First-principles data

Formula  Space group  Case  Theory  Result
elemental rhodium  Fm-3m  -  DFT (r2SCAN)  r2SCAN electron-phonon resistivity at 300 K in the lowest-resistivity direction, including any SOC correction 4.58 μΩ·cm
dicobalt phosphide  Fm-3m  spin-orbit: if heavy  DFT (r2SCAN)  r2SCAN electron-phonon resistivity at 300 K in the lowest-resistivity direction, including any SOC correction 4.59 μΩ·cm; resistivity anisotropy ρ<sub>max</sub>/ρ<sub>min</sub> (r2SCAN, with any spin-orbit correction) 1.00; ρ<sub>ph</sub>(77 K) from Ziman's formula (r2SCAN, with any SOC correction) 0.41 μΩ·cm; temperature coefficient of the phonon-limited resistivity at 300 K (r2SCAN, with any spin-orbit correction) 0.407 % per K; r2SCAN Drude scattering time τ of electrons at 300 K, including any SOC correction 30.0 fs; unscreened free-carrier plasma energy (r2SCAN meta-GGA, any SOC correction included) 5.96 eV
Sr2ZnAl7  P-4m2  -  DFT (r2SCAN)  r2SCAN electron-phonon resistivity at 300 K in the lowest-resistivity direction, including any SOC correction 13.15 μΩ·cm
Tb4Ni3Rh  Pmm2  -  DFT (r2SCAN)  r2SCAN electron-phonon resistivity at 300 K in the lowest-resistivity direction, including any SOC correction 30.05 μΩ·cm